Calculated properties

crystal, space group, method, result
Sr5B3O9Br, C2221, r2SCAN, shear modulus G 26.0 GPa; E 70.2 GPa; transverse contraction ratio 0.35; ρ 4.28 g/cc; B 75.4 GPa; universal anisotropy factor A_U 1.2
CoCu, P3m1, r2SCAN, shear modulus G 75.6 GPa; E 200 GPa; transverse contraction ratio 0.32; ρ 9.15 g/cc; B 185 GPa; universal anisotropy factor A_U 0.92
Y4Se3, R-3m, r²SCAN+rVV10, shear modulus G 35.8 GPa; E 92.2 GPa; transverse contraction ratio 0.29; ρ 5.51 g/cc; B 72.8 GPa; universal anisotropy factor A_U 0.18
ZnRhBa2, P63/mmc, r²SCAN+rVV10, shear modulus G 5.1 GPa; E 14.3 GPa; transverse contraction ratio 0.39; ρ 5.09 g/cc; B 19.2 GPa; universal anisotropy factor A_U 8.1
Hf3TeSe, I4mm, r²SCAN+rVV10, shear modulus G 49 GPa; E 117 GPa
Ni4CaP3, Pnma, r2SCAN, shear modulus G 48 GPa; E 127 GPa
Cd5Te4S, P3m1, r²SCAN+rVV10, shear modulus G 13 GPa; E 36 GPa
Zn4Ag2Sr3, C2/m, r2SCAN, shear modulus G 13.4 GPa; E 36.2 GPa; transverse contraction ratio 0.35; ρ 5.31 g/cc; B 37.1 GPa; universal anisotropy factor A_U 0.41
Sn3Rh4Mg, I4/mmm, r2SCAN, shear modulus G 51.9 GPa; E 140 GPa; transverse contraction ratio 0.35; ρ 10.1 g/cc; B 159 GPa; universal anisotropy factor A_U 0.59
sodium cuprate(III), R-3m, r²SCAN+U, shear modulus G 79 GPa; E 197 GPa
NaCo3(HPO4)2(PO4), C2/c, r²SCAN+U, shear modulus G 49.1 GPa; E 129 GPa; transverse contraction ratio 0.31; ρ 3.77 g/cc; B 112 GPa; universal anisotropy factor A_U 0.40
Mn3Al, I4/mmm, r2SCAN, shear modulus G 71 GPa; E 173 GPa
PdFe4Cr, F-43m, r2SCAN, shear modulus G 89.4 GPa; E 223 GPa; transverse contraction ratio 0.25; ρ 8.13 g/cc; B 146 GPa; universal anisotropy factor A_U 0.38
MnSr2O3F, P4/nmm, r²SCAN+U, shear modulus G 59.9 GPa; E 153 GPa; transverse contraction ratio 0.28; ρ 5.11 g/cc; B 115 GPa; universal anisotropy factor A_U 0.37
In9Cu2La3, Immm, r2SCAN, shear modulus G 31.9 GPa; E 81.7 GPa; transverse contraction ratio 0.28; ρ 7.55 g/cc; B 62.2 GPa; universal anisotropy factor A_U 0.34
ZrNi2Sr2S5, C2/m, r2SCAN, shear modulus G 33.3 GPa; E 85.0 GPa; transverse contraction ratio 0.27; ρ 4.52 g/cc; B 62.5 GPa; universal anisotropy factor A_U 0.49
NiY4Se3, Cmmm, r2SCAN, shear modulus G 41.9 GPa; E 105 GPa; transverse contraction ratio 0.26; ρ 5.68 g/cc; B 71.9 GPa; universal anisotropy factor A_U 0.47
BiZr3N, Cmcm, r2SCAN, shear modulus G 53.6 GPa; E 141 GPa; transverse contraction ratio 0.32; ρ 8.69 g/cc; B 124 GPa; universal anisotropy factor A_U 1.4
InNaGe2O6 pyroxene, -, r2SCAN, shear modulus G 42.9 GPa; E 110 GPa; transverse contraction ratio 0.29; ρ 5.01 g/cc; B 80.9 GPa; universal anisotropy factor A_U 0.79
germanium ditelluride, I-42d, r²SCAN+rVV10, shear modulus G 9.6 GPa; E 24.1 GPa; transverse contraction ratio 0.26; ρ 5.36 g/cc; B 12.0 GPa; universal anisotropy factor A_U 11
ScMgHfAg, P4mm, r2SCAN, shear modulus G 37.9 GPa; E 97.2 GPa; transverse contraction ratio 0.28; ρ 7.08 g/cc; B 74.1 GPa; universal anisotropy factor A_U 0.79
Pt5Pd4Co, P4/mmm, r2SCAN, shear modulus G 70.3 GPa; E 191 GPa; transverse contraction ratio 0.36; ρ 16.5 g/cc; B 224 GPa; universal anisotropy factor A_U 0.78
ordered Ba0.75Sr0.25Mg2, P3m1, r2SCAN, shear modulus G 14.7 GPa; E 36.4 GPa; transverse contraction ratio 0.24; ρ 2.88 g/cc; B 23.5 GPa; universal anisotropy factor A_U 0.16
Y4O5Te, P-3m1, r2SCAN, shear modulus G 54 GPa; E 142 GPa
C6H11NO2, P-1, r²SCAN+rVV10, shear modulus G 7.2 GPa; E 18.9 GPa; transverse contraction ratio 0.31; ρ 1.43 g/cc; B 13.7 GPa; universal anisotropy factor A_U 5.5
Zn3LaSi, I4mm, r2SCAN, shear modulus G 57.2 GPa; E 140 GPa; transverse contraction ratio 0.23; ρ 6.44 g/cc; B 85.0 GPa; universal anisotropy factor A_U 0.32
ZrLiSb, P4/nmm, r2SCAN, shear modulus G 15 GPa; E 40 GPa
Li4TeO5, P-1, r2SCAN, shear modulus G 59 GPa; E 144 GPa
Y8Sb4AsSe3, R-3m, r²SCAN+rVV10, shear modulus G 47.0 GPa; E 116 GPa; transverse contraction ratio 0.24; ρ 5.88 g/cc; B 74.2 GPa; universal anisotropy factor A_U 1.0
Li2Rb2SiO4, P-1, r2SCAN, shear modulus G 26.1 GPa; E 67.1 GPa; transverse contraction ratio 0.28; ρ 3.60 g/cc; B 50.1 GPa; universal anisotropy factor A_U 1.3
Y6Sb5Te, C2/m, r²SCAN+rVV10, shear modulus G 42.3 GPa; E 105 GPa; transverse contraction ratio 0.24; ρ 5.96 g/cc; B 66.5 GPa; universal anisotropy factor A_U 1.1
Fe3Ge2O8, P21/c, r²SCAN+U, shear modulus G 69 GPa; E 177 GPa